DFT results

r2SCAN run on amorphous Si27Zr73 (remark: a learned potential made the glass) finished: Kubo-Greenwood resistivity at 300 K = 178 μΩ cm
r2SCAN run on amorphous Ta60Hf35N5 (remark: a learned potential made the glass; some cells are partly ordered) finished: Kubo-Greenwood resistivity at 300 K = 164 μΩ cm